formula & symmetry & functional & result \\
\hline
LaPaS$_3$ & Pnma, no. 62 & r2SCAN & distance to the convex hull 22 meV per atom; cohesive energy E$_c$ 6.04 eV per atom; density of states at the Fermi level 0.13 per eV per atom; bare Sommerfeld coefficient 1.50 mJ/(mol K²); mass per unit volume 6.48 g/cm3; formation energy with SOC -2.200 eV per atom \\
RuIr5 & Cmmm & r2SCAN & distance to the convex hull 0.0 meV per atom; cohesive energy E$_c$ 7.02 eV per atom; density of states at the Fermi level 0.76 per eV per atom; bare Sommerfeld coefficient 10.68 mJ/(mol K²); mass per unit volume 20.89 g/cm3; formation energy with SOC -0.046 eV per atom \\
Cu$_3$Au$_3$Ga & P6$_3$/m, no. 176 & r2SCAN & distance to the convex hull 31 meV per atom; cohesive energy E$_c$ 3.61 eV per atom; density of states at the Fermi level 0.26 per eV per atom; bare Sommerfeld coefficient 4.27 mJ/(mol K²); mass per unit volume 13.72 g/cm3; formation energy with SOC -0.076 eV per atom \\
Ti$_3$Ru$_2$Au & P4/mmm, no. 123 & r2SCAN & distance to the convex hull 77 meV per atom; cohesive energy E$_c$ 5.65 eV per atom; density of states at the Fermi level 0.71 per eV per atom; bare Sommerfeld coefficient 9.96 mJ/(mol K²); mass per unit volume 9.81 g/cm3; formation energy with SOC -0.654 eV per atom \\
NiPdZn$_2$ & P4/mmm, no. 123 & r2SCAN & distance to the convex hull 37 meV per atom; cohesive energy E$_c$ 3.31 eV per atom; density of states at the Fermi level 0.27 per eV per atom; bare Sommerfeld coefficient 2.52 mJ/(mol K²); mass per unit volume 9.57 g/cm3 \\
CaMnFeC$_2$ & I$\bar{4}$m2, no. 119 & r2SCAN & distance to the convex hull 148 meV per atom; cohesive energy E$_c$ 5.06 eV per atom; density of states at the Fermi level 0.44 per eV per atom; bare Sommerfeld coefficient 5.20 mJ/(mol K²); mass per unit volume 4.83 g/cm3 \\
Ca$_2$NiRhSi$_2$ & P$\bar{4}$m2, no. 115 & r2SCAN & distance to the convex hull 55 meV per atom; cohesive energy E$_c$ 4.63 eV per atom; density of states at the Fermi level 0.59 per eV per atom; bare Sommerfeld coefficient 8.40 mJ/(mol K²); mass per unit volume 4.34 g/cm3 \\
Sr$_2$Pt$_4$CuP$_3$ & P$\bar{4}$m2, no. 115 & r2SCAN & distance to the convex hull 108 meV per atom; cohesive energy E$_c$ 4.88 eV per atom; density of states at the Fermi level 0.40 per eV per atom; bare Sommerfeld coefficient 9.4 mJ/(mol K²); mass per unit volume 10.3 g/cm3; formation energy with SOC -0.827 eV per atom \\
Fe$_5$Co & C2/m, no. 12 & r2SCAN & distance to the convex hull 1 meV per atom; cohesive energy E$_c$ 4.77 eV per atom; density of states at the Fermi level 0.50 per eV per atom; bare Sommerfeld coefficient 7.08 mJ/(mol K²); mass per unit volume 8.10 g/cm3 \\
Mg$_2$AgSn$_2$ & Cmmm, no. 65 & r2SCAN & distance to the convex hull 95 meV per atom; cohesive energy E$_c$ 2.64 eV per atom; density of states at the Fermi level 0.41 per eV per atom; bare Sommerfeld coefficient 4.85 mJ/(mol K²); mass per unit volume 5.86 g/cm3; formation energy with SOC -0.074 eV per atom \\
Y6SeS5 & C2/m & r2SCAN & distance to the convex hull 8 meV per atom; cohesive energy E$_c$ 5.72 eV per atom; density of states at the Fermi level 0.39 per eV per atom; bare Sommerfeld coefficient 11.0 mJ/(mol K²); mass per unit volume 4.95 g/cm3 \\
La3SiSb & Cmmm & r²SCAN+rVV10 & distance to the convex hull 35 meV per atom; cohesive energy E$_c$ 5.04 eV per atom; density of states at the Fermi level 0.45 per eV per atom; bare Sommerfeld coefficient 5.30 mJ/(mol K²); mass per unit volume 6.12 g/cm3; formation energy with SOC -0.978 eV per atom \\